Simulation summary

AuCu3O8 (Amm2)
functional: LDA
remark: doubtful: it relaxed to a cell whose proportions differ from the given one's by over 8%
unit-cell volume (Z = 2): 230.9 Å³

Bi2GeS4 (R3m)
functional: r2SCAN+rVV10
volume of the unit cell (hexagonal axes): 517.0 Å³
number of formula units Z: 3